First-principles data

At the strained cells' levels (r2SCAN, without spin-orbit coupling) level, Si₂TeSe₂ (space group Cc) shows a deformation potential constant for holes of 1.6 eV. According to strained cells' levels (r2SCAN, without spin-orbit coupling), ilmenite-type CuVO3 (space group R-3) has a deformation potential constant for holes of 1.7 eV. At the strained cells' levels (r2SCAN, without spin-orbit coupling) level, Cs₃In₁₃As₁₀ (space group R3m) (temperature: 600, bands: hse06, carriers: holes, doping: 19) shows a deformation potential constant for holes of 0.8 eV.